{"formula": "LTA-type zeolite SiO2", "case": "gallium at the silicon position", "xc": "the study of a defect (r²SCAN, along one configuration coordinate)", "defect luminescence FWHM at 300 K [eV]": 0.92, "HR factor of the defect": 19.8}
{"formula": "Zn2Mo3O8", "sg": "P63mc", "case": "Al on Mo's site", "xc": "the study of a defect (r²SCAN, along one configuration coordinate)", "defect luminescence FWHM at 300 K [eV]": 0.53, "HR factor of the defect": 9.5}
{"formula": "tetragonal AgInS2", "case": "copper at the silver position", "xc": "the study of a defect (r²SCAN, along one configuration coordinate)", "defect luminescence FWHM at 300 K [eV]": 0.22, "HR factor of the defect": 7.9}